MoIn2NaF8 (C2/m, monoclinic) by r2SCAN+U -> unit cell volume 376.8 Å³, number of atoms in the cell 24
CuAu-type In0.5Ga0.5As by DFT (PBEsol) -> unit cell volume (4 atoms) 101.4 Å³
Zn3Hg2S2Te3 (R3m, rhombohedral) by B3LYP+SOC -> unit cell volume (hexagonal axes) 874.4 Å³, number of atoms in the cell 30
zinc-blende ZnSe by r2SCAN+D3(BJ) -> unit cell volume (Z = 4) 177.5 Å³, volume per atom 22.18 Å³